Computed values

compound  space group  method  result
NiRu2Pt8  C2/m, No. 12  r²SCAN  DOS at E_F with SOC 1.15 per eV per atom; cohesive energy including spin-orbit coupling 5.29 eV atom⁻¹
ErAu3  Pmmn  r²SCAN  DOS at E_F with SOC 0.33 per eV per atom
MgRuIrSi  F-43m, No. 216  r²SCAN  DOS at E_F with SOC 0.33 per eV per atom; cohesive energy including spin-orbit coupling 5.26 eV atom⁻¹
NbV2Sn  P4/mmm, No. 123  r²SCAN  DOS at E_F with SOC 0.77 per eV per atom
Mg5Pt3  I4/mcm  r²SCAN  DOS at E_F with SOC 0.32 per eV per atom; cohesive energy including spin-orbit coupling 3.71 eV atom⁻¹
Y3Ir3In2Sn  Amm2, No. 38  r²SCAN  DOS at E_F with SOC 0.62 per eV per atom
ZrPt2Au  I-4m2, No. 119  r²SCAN  DOS at E_F with SOC 0.28 per eV per atom
Sc4Rh7Sn6  Im-3m  r²SCAN  DOS at E_F with SOC 0.45 per eV per atom
TaNbAuZn  Cmm2, No. 35  r²SCAN  DOS at E_F with SOC 0.51 per eV per atom
TaRuTe4  Pmn21  r2SCAN+rVV10  DOS at E_F with SOC 0.41 per eV per atom
LaIr2Ga3  Cmcm, No. 63  r²SCAN  DOS at E_F with SOC 0.43 per eV per atom
Zr5CoAu2  Pbam, No. 55  r²SCAN  DOS at E_F with SOC 0.91 per eV per atom